Formula  Space group  Case  Method  Remark  Result
Sc₃InAl  #63  -  DFT-r2SCAN  -  closest Sc–Al contact distance 3.06 Å; closest Sc–In contact distance 3.06 Å
bixbyite In₂O₃  #206  Hf–W complex (Hf(In)–W(In))  PBE0  Hf_In–W_In(+4) may not be converged  transition level (+4/+3) above Ev 2.56 eV
La₂GeBr₂  #164  cell parameters taken from La₂SiBr₂  rev-vdW-DF2  -  C33 25.95 GPa; C44 11.58 GPa; ν_VRH 0.263
Rb₈K₆Si₄Te₃F₂₄  #166  -  DFT-r2SCAN  -  atomic volume 22.4 A^3/atom
La₄Cu₆MnS₁₀  #2  -  PBE0  -  spin moment of manganese 4.44 Bohr magnetons
ordered Y₂Te₀.₅Se₂.₅  #12  calculated at 300 K  r2SCAN+rVV10  -  lattice component of thermal conductivity (κl) 3.1 W/(m K); phonon thermal conductivity of the isotopically pure crystal 3.1 W/(m K); polycrystalline lattice thermal conductivity (100 nm grain size) 2.3 W/(m K); lattice thermal diffusivity αL 2.3 mm²/s; volumetric heat capacity at constant volume 1.34 MJ/(m³ K); heat-capacity-weighted relative anharmonic linewidth (% of phonon frequency) 1.4
Sb₂SeTe₂  #2  -  r2SCAN+D3(BJ)  -  E_form -0.17 eV atom⁻¹
Rb₃ZnH₅  #140  n-type carriers  HSE06 + SOC  -  thermopower S with 1e+18 carriers/cm³ at 600 K -648 μV/K; thermopower S with 1e+19 carriers/cm³ at 600 K -451 μV/K; thermopower S with 1e+20 carriers/cm³ at 600 K -258 μV/K; thermopower S with 1e+21 carriers/cm³ at 600 K -97 μV/K
RbZr₂(PO₄)₃  #167  vacant O site, 36f site, fractional coordinates 0.03, 0.2, 0.9  r2SCAN with HSE06 band edges  -  transition level (+2/0) above Ev 3.03 eV; transition level (+2/0) below Ec 3.30 eV; acceptor ionization energy (0/−1) 5.64 eV; acceptor level (0/−1) below Ec 0.69 eV; double acceptor level (−1/−2) above Ev 6.28 eV; double acceptor level (−1/−2) below Ec 0.05 eV
YAg₃Te₃  #148  -  HSE06 + SOC  -  Sa (undoped, 900 K) 425 μV/K; intrinsic c-axis thermopower at 900 K 202 μV/K
Ti₂ZnN  #166  -  PBEsol+DMFT  -  largest long-lived d-shell local moment in the paramagnetic state 0.134 Bohr magnetons; highest instantaneous on-site magnetic moment of the d electrons 1.577 Bohr magnetons; ratio of the quasiparticle effective mass to the band mass 1.188
RbPrSiTe₄  #11  -  r2SCAN+rVV10  4f levels left out  formation energy relative to the convex hull 3 meV per atom; density ρ 5.00 g/cm³; formation energy with SOC -0.998 eV atom⁻¹
Te₃Se  #123  -  DFT-HSE06  -  computed Eg 0.00 eV
ordered Mg₀.₇₅Zn₀.₂₅Se  #65  -  SevenNet-0 (machine-learned potential)  -  lowest Γ-point phonon frequency excluding acoustic modes (imaginary reported as negative) 57.70 cm⁻¹
ZnMoO4  P-1  electrons  r2SCAN + SOC  The electrons are so heavy that they may hop rather than move in bands, which the calculation assumes  thermopower S with 1e+18 carriers/cm³ at 600 K -732 μV/K; thermopower S with 1e+19 carriers/cm³ at 600 K -534 μV/K; thermopower S with 1e+20 carriers/cm³ at 600 K -336 μV/K; thermopower S with 1e+21 carriers/cm³ at 600 K -138 μV/K
C₂₀H₁₂Cd₃N₁₄S₆  #2  -  r2SCAN+rVV10  -  Pugh's ratio B/G 2.36; speed of sound (longitudinal) 3.42 km/s; shear wave velocity 1.78 km/s; mean sound speed 1.99 km/s; Debye temperature (ΘD) 250 K; amorphous limit of the lattice thermal conductivity 0.69 W/(m K)